intermetallic Sr$_{4}$AuCd$_{3}$ (Pmm2)
functional: r2SCAN+rVV10
volume of the unit cell (Z = 1): 265.2 Å³
volume per atom: 33.15 Å³